First-principles data

When monoclinic In4PAsSb2 [Cm, No. 8] is calculated with r2SCAN+SOC, the conventional cell volume (16 atoms) is 496.5 Å³.

We ran DFT-PBEsol on BaSn2S5 [Pccn] and found that its conventional cell volume (Z = 4) is 793.9 Å³ and its volume per atom is 24.81 Å³.

When orthorhombic Sn4Na9 [Cmcm, No. 63] is calculated with PET-MAD-S 1.6 (machine-learned potential), the conventional cell volume (Z = 4) is 1446 Å³ and the volume per atom is 27.80 Å³.

When monoclinic Sb2S3 [P2_1/c, No. 14] is calculated with rVV10, the conventional cell volume is 531.4 Å³ and the number of formula units Z is 4.

When hexachlorobenzene (C6Cl6) is calculated with PET-OMAD-S+D3(BJ) (machine-learned potential), the conventional cell volume is 419.1 Å³ and the number of atoms in the cell is 24.

When orthorhombic Zr3As2 [Pnma, No. 62] is calculated with SevenNet-l3i5 (machine-learned potential), the conventional cell volume is 407.8 Å³ and the number of formula units Z is 4.

We ran DFT-r2SCAN on orthorhombic AlTlO2 [Pna2_1, No. 33] and found that its conventional cell volume is 241.8 Å³ and its number of formula units Z is 4.

When CeCu2BiO2Se2 [P4mm] is calculated with MACE-MPA-0 (machine-learned potential), the conventional cell volume (Z = 1) is 142.1 Å³.

We ran DFT-PBEsol on tetragonal Ga2Ni2Sr [I4/mmm, No. 139] and found that its conventional cell volume is 176.4 Å³ and its number of formula units Z is 2.

We ran PET-OMat-S (machine-learned potential) on tetragonal MnMgO3 [I4/mcm, No. 140] and found that its conventional cell volume is 198.2 Å³ and its number of formula units Z is 4.

We ran DFT-r2SCAN on orthorhombic NiTi2B2 [Cmmm, No. 65] and found that its conventional cell volume (Z = 2) is 104.6 Å³ and its volume per atom is 10.46 Å³.

We ran PET-OMAD-S (machine-learned potential) on tetragonal WSiC2 [P-4m2, No. 115] and found that its conventional cell volume (8 atoms) is 92.47 Å³.

We ran DFT-r2SCAN on tetragonal ZnPb2STe2 [I4/mmm, No. 139] and found that its conventional cell volume is 374.0 Å³ and its number of formula units Z is 2.

When orthorhombic Ga2InBP4 [Amm2, No. 38] is calculated with GFN1-xTB (tight binding), the conventional cell volume is 330.3 Å³ and the number of atoms in the cell is 16.

When monoclinic Bi2Sc6PS3 [C2/m, No. 12] is calculated with DFT (LDA), the conventional cell volume (Z = 2) is 467.1 Å³.

When orthorhombic HgCd2SeTe2 [Imm2, No. 44] is calculated with DFT-PBEsol, the conventional cell volume (Z = 2) is 387.2 Å³.

When AgRhSe2 [R-3m] is calculated with DFT-PBEsol, the conventional cell volume (hexagonal axes, 12 atoms) is 224.4 Å³ and the volume per atom is 18.70 Å³.

We ran r2SCAN+rVV10 on triclinic C15H9NO3 [P-1, No. 2] and found that its conventional cell volume (56 atoms) is 515.8 Å³ and its volume per atom is 9.210 Å³.

We ran DFT-PBEsol on trigonal Zn2Cd4S3Se3 [P3m1, No. 156] and found that its conventional cell volume (12 atoms) is 292.6 Å³.

When L12 PdPt3 is calculated with BEEF-vdW, the conventional cell volume is 63.35 Å³, the number of atoms in the cell is 4 and the volume per atom is 15.84 Å³.

When cubic Laves phase Ir2U is calculated with mBEEF (remark: doubtful), the conventional cell volume is 400.7 Å³, the number of formula units Z is 8 and the volume per atom is 16.69 Å³.

When trigonal Mg2Br3I [P3m1, No. 156] is calculated with PET-OMat-S+D3(BJ) (machine-learned potential), the conventional cell volume is 168.7 Å³ and the number of formula units Z is 1.

We ran MACE-MPA-0 (machine-learned potential) on orthorhombic Ga3InZn2Pd8Sc2 [Immm, No. 71] (remark: doubtful: it relaxed to a cell whose proportions differ from the given one's by over 8%) and found that its conventional cell volume (32 atoms) is 508.4 Å³.

We ran DFT (LDA) on tetragonal Ta3Si5C8 [P-4, No. 81] and found that its conventional cell volume is 184.9 Å³ and its number of atoms in the cell is 16.